{"formula": "K4Nb2S11", "sg": "Pca21", "xc": "r2SCAN+rVV10", "distance to the next valence band [eV]": 0.00}